DFT results

1. CaScRh2 (P4/mmm): GGA-PBEsol conventional cell volume (Z = 1) 70.29 Å³
2. trigonal SiSSe (P3m1, No. 156): PET-OMat-S+D3(BJ) (machine-learned potential) volume of the conventional unit cell (3 atoms) 59.40 Å³